Calculated properties

Q: What does HSE06+SOC give for tetragonal Y2CdGe2 (yttrium cadmium germanide) in P4/mbm, #127?
A: The Seebeck coefficient along a at zero doping and T = 300 K is 5 μV/K, the Seebeck coefficient along a at zero doping and T = 600 K is 12 μV/K, the Seebeck coefficient along a at zero doping and T = 900 K is 21 μV/K, the undoped c-axis Seebeck coefficient at 300 K is -9 μV/K, the undoped c-axis Seebeck coefficient at 600 K is -15 μV/K and the undoped c-axis Seebeck coefficient at 900 K is -19 μV/K.

Task: estimate the r²SCAN+rVV10 result for the 121Sb Mössbauer spectrum of orthorhombic Ba2AlSbTe5 in Pnma, #62.
Answer: Sb isomer shift δ (vs. InSb) -4.83 mm/s, eQV_zz(Sb) 6.51 mm/s, electric field gradient V_zz at Sb -14.8 ×10²¹ V/m² and electric field gradient asymmetry η at the antimony nucleus 0.42

Task: estimate the DFT (r2SCAN) result for tetragonal Sr-Cu-Sn compound SrCuSn3 in I4mm, #107.
Answer: DOS(E_F) (with SOC) 0.26 per eV per atom

Q: What does DFT (r2SCAN) give for tetragonal Ag3Cl2F in I4/mmm, #139?
A: The effective mass of conduction electrons within the a–b plane is 0.35 m_0 and the electron effective mass along [001] is 0.33 m_0.

Q: What does DFT (r2SCAN) give for tetragonal Sc-Zr-Cr compound ScZrCr4 in I-4m2, #119?
A: The Im ε_inter at ħω = 0.5 eV is 52, the Im ε_inter at ħω = 0.75 eV is 45, the Im ε_inter at ħω = 1 eV is 34, the Im ε_inter at ħω = 1.25 eV is 24, the Im ε_inter at ħω = 1.5 eV is 22 and the Im ε_inter at ħω = 2 eV is 22.

Task: estimate the DFT (r2SCAN) result for tetragonal La4CeN5 (lanthanum cerium nitride) in I4, #79.
Answer: Im ε_inter at ħω = 0.5 eV 7.8, Im ε_inter at ħω = 0.75 eV 6.7, Im ε_inter at ħω = 1 eV 8.9, Im ε_inter at ħω = 1.25 eV 3.4, Im ε_inter at ħω = 1.5 eV 1.2 and Im ε_inter at ħω = 2 eV 3.3

Task: estimate the HSE06+SOC result for cubic Ag3Sn2Si3P6 in I-43m, #217.
Answer: Seebeck coefficient at zero doping and T = 300 K -237 μV/K, Seebeck coefficient at zero doping and T = 600 K -56 μV/K and Seebeck coefficient at zero doping and T = 900 K -8 μV/K

Q: What does r²SCAN+U give for trigonal BaScCr2O8 (barium scandium chromium oxide) in P-3m1, #164?
A: The logarithmic volume derivative of the magnetic moment is 0.29 and the bulk modulus (K) is 67.8 GPa.

Task: estimate the hybrid DFT (HSE06) result for tetragonal La2Zn2SbAsO2 in P4mm, #99.
Answer: calculated E_g^dir 0.90 eV, calculated electronic band gap E_g with SOC included 0.70 eV, density ρ 6.52 g/cm³ and E_compound − E_competing phases 7 meV atom⁻¹

Task: estimate the PET-OMat-S (machine-learned potential) result for In4AlGaN6 in Pm.
Answer: atomic volume 14.3 Å³ per atom

Q: What does r²SCAN with HSE06 band edges give for a Mg dopant on a Na site (Mg(Na)) in tetragonal Na2HgO2 (sodium mercury oxide) in I4/mmm, #139 (in the growth limit that most favours this defect) (remark: further charges may be stable)?
A: The charge-state +1 formation energy (E_F at the VB maximum) is -0.81 eV.

Task: estimate the r²SCAN+rVV10 result for the (041) surface of Ta2NiSe5 in Cmcm (ending in Se (out of 3 Se) over Se, half a plane of Ta, Ni, Se, Ta, 3 Se, 2 Se (out of 3 Se) and Se).
Answer: surface formation energy 0.27 J/m^2

Q: What does DFT (r2SCAN) give for tetragonal Pb6(BP4O16)(PO4) in P-4, #81?
A: The average QTAIM charge of Pb is 1.54 e, the average QTAIM charge of B is 2.46 e, the average QTAIM charge of P is 3.86 e and the average QTAIM charge of O is -1.55 e.

Q: What does r²SCAN+rVV10 give for C10H12O3 in P21?
A: The electron density-of-states effective mass is 5.1 m_0, the N_C (300 K) is 2.9e+20 cm⁻³, the energy separation between the two lowest conduction bands is 0.04 eV, the hole effective mass m_h* is 11 m_0, the m*_DOS,h is 14 m_0 and the valence-band effective DOS at 300 K is 1.3e+21 cm⁻³.

Task: estimate the DFT (r2SCAN) result for fcc platinum.
Answer: TCR at 300 K 0.35 % per K, electrical resistivity at 77 K 1.9 μΩ cm, 8 nm wire resistivity at 300 K along the best of three axes 16 μΩ cm, current-weighted electron mean free path at 300 K 5.5 nm, Drude scattering time τ at 300 K 6.7 fs and Wiedemann–Franz electronic thermal conductivity at 300 K 79 W/(m·K)

Task: estimate the DFT (PBEsol) result for the (11-20) face of rhombohedral Cd4ZnS4Se in R3m, #160 (thickness t = 4.1 Å).
Answer: surface electron affinity χ 3.81 eV

Q: What does hybrid DFT (HSE06) give for the (201) face of monoclinic Mg4MnO5 (magnesium manganese oxide) in C2/m, #12 (top layer half a plane of Mn, then O, from the bulk band edges)?
A: The surface electron affinity χ is 0.02 eV.

Q: What does r²SCAN+U give for trigonal Ti2NbO6 (titanium niobium oxide) in P-31m, #162?
A: The electron density-of-states effective mass is 2.1 m_0, the N_C (300 K) is 7.9e+19 cm⁻³, the energy offset of the next same-spin conduction band is 0.22 eV, the hole effective mass m_h* is 3.7 m_0, the m*_DOS,h is 6.5 m_0 and the valence-band effective DOS at 300 K is 4.1e+20 cm⁻³.

Task: estimate the r²SCAN+U result for monoclinic Rb3Pu(PO4)2 in C2/m, #12.
Answer: energy above the hull (EAH) 0.0 meV atom⁻¹ and density ρ 4.85 g/cm³

Task: estimate the r²SCAN+rVV10 with HSE06 band edges result for a Li dopant on a Mg site (Li(Mg)) in tetragonal Mg2HgCdSe4 (magnesium mercury cadmium selenide) in I-42m, #121.
Answer: E(0/1−) - E_VBM 0.38 eV and E_CBM - E(0/1−) 1.60 eV

Q: What does DFT (PBEsol) give for indium(III) antimonide-IV in Cmcm, #63 (uniaxially strained by +2.4% along [001], zero transverse strain)?
A: The lowest ω_opt(Γ) (< 0 if imaginary) is 15.62 cm⁻¹.

Task: estimate the DFT (r2SCAN) result for Fe3Ni3Pt2 in Pmmm.
Answer: average QTAIM charge of Fe 0.62 e, average QTAIM charge of Ni 0.05 e and average QTAIM charge of Pt -1.00 e

Task: estimate the r²SCAN+SOC result for n-type carriers in monoclinic dipotassium terephthalate (C8H4K2O4) in P21/c, #14 (remark: The electrons are so heavy that they may hop rather than move in bands, which the calculation assumes).
Answer: highest power factor normalised by the relaxation time at 300 K 3.6 ×10¹⁰ W/(m K² s), highest power factor normalised by the relaxation time at 600 K 3.4 ×10¹⁰ W/(m K² s) and highest power factor normalised by the relaxation time at 900 K 2.6 ×10¹⁰ W/(m K² s)

Task: estimate the r²SCAN with HSE06 band edges result for a Li dopant on a Ca site (Li(Ca)) in monoclinic ordered Sr0.2Ca0.8O in C2/m, #12 (atomic position 4i: 0.4, 0, 0.6).
Answer: zero-phonon energy for electron capture at a centre of charge 0 4.28 eV, Franck–Condon shift for electron capture at charge 0 1.02 eV, mean phonon energy E_ph for capture of an electron by the 0 charge state 47 meV, lower bound on the HR factor for electron capture at charge 0 21.5, configuration-coordinate crossing-point barrier for electron capture by the 0 charge state 2.59 eV and peak emission energy E_em for electron capture at charge 0 (if radiative) 3.26 eV